First-principles data

CoMnTe [F-43m]
functional: DFT (r2SCAN)
reflectance at a wavelength of 450 nm: 48 %
reflectance at a wavelength of 550 nm: 44 %
reflectance at a wavelength of 633 nm: 40 %
reflectance at a wavelength of 650 nm: 41 %

WCr2 [Fd-3m]
functional: DFT (r2SCAN)
K0: 296 GPa

Bi3SbTe6 [R-3m]
functional: r2SCAN+rVV10
K0: 30 GPa

Sr2TlSi2 [Cmmm]
functional: DFT (r2SCAN)
perceptual lightness L*: 66
color coordinate a*: 3
b* value: -8
CIE 1976 a,b chroma: 8

Nb2Si [P-62m]
functional: DFT (r2SCAN)
K0: 194 GPa

Sb(SeO3)2 [R3]
functional: r2SCAN+rVV10
number of electrons in occupied 5s states per Sb atom: 1.3
occupied Sb 5s band center relative to the Fermi level: -7.84 eV
number of electrons in occupied 5p states per Sb atom: 1.1
occupied Sb 5p band center relative to the Fermi level: -6.70 eV
number of electrons in occupied 4p states per Se atom: 2.1
occupied Se 4p band center relative to the Fermi level: -6.67 eV

KTlSe3 [Cmc2_1]
functional: hybrid DFT (HSE06)
theoretical bandgap energy: 0.99 eV

BaNi2P4 [Immm]
functional: DFT (r2SCAN)
K0: 107 GPa